compound & symmetry & theory & result \\
\hline
KCrGeS$_{3}$ & P2$_{1}$/m & DFT (r2SCAN) & electron effective mass for density of states calculations 1.1 m₀; N$_{C}$ (300 K) 3.1e+19 cm^-3; energy separation to the next conduction band of the same spin 0.01 eV; spin splitting between the conduction band edges 0.43 eV; hole effective mass m$_{h}$* 1.0 m₀; hole DOS mass m$_{dh}$ 1.5 m₀ \\
Na$_{2}$BiScS$_{4}$ & P2/m & DFT (r2SCAN) & electron effective mass for density of states calculations 1.8 m₀; N$_{C}$ (300 K) 6.2e+19 cm^-3; energy of the next conduction band above the lowest one 0.28 eV; hole effective mass m$_{h}$* 0.91 m₀; hole DOS mass m$_{dh}$ 1.8 m₀; N$_{V}$ (300 K) 6.1e+19 cm^-3 \\
Ba$_{2}$As$_{2}$TeO$_{9}$ & P$\bar{1}$ & DFT (r2SCAN) & electron effective mass for density of states calculations 3.2 m₀; N$_{C}$ (300 K) 1.4e+20 cm^-3; energy of the next conduction band above the lowest one 0.60 eV; hole effective mass m$_{h}$* 6.3 m₀; hole DOS mass m$_{dh}$ 9.1 m₀; N$_{V}$ (300 K) 6.9e+20 cm^-3 \\
C$_{14}$H$_{24}$AuKN$_{2}$O$_{6}$S$_{2}$ & P$\bar{1}$ & r2SCAN+rVV10 & electron effective mass for density of states calculations 2.9 m₀; N$_{C}$ (300 K) 1.2e+20 cm^-3; energy of the next conduction band above the lowest one 0.57 eV; hole effective mass m$_{h}$* 21 m₀; hole DOS mass m$_{dh}$ 14 m₀; N$_{V}$ (300 K) 1.3e+21 cm^-3 \\